C12H12CuN4O4 in C2/c | r2SCAN+rVV10 | me* (DOS) 6.5 mₑ | CB effective density of states at 300 K 4.2e+20 cm⁻³ | gap to the next-higher conduction band in the same spin channel 0.00 eV | exchange splitting between the conduction band minima of the two spin channels 1.32 eV | hole eff. mass 4.2 mₑ | valence band DOS mass 4.9 mₑ
TlMnCl3 in Pnma | r2SCAN+U | me* (DOS) 2.4 mₑ | CB effective density of states at 300 K 9.5e+19 cm⁻³ | gap to the next-higher conduction band in the same spin channel 0.00 eV | hole eff. mass 3.1 mₑ | valence band DOS mass 4.1 mₑ | effective valence band density of states (300 K) 2.1e+20 cm⁻³